crystal	symmetry	method	birefringence (ne − no)
Mg₄SiGeO₈	P3m1	DFT-PBEsol	0.047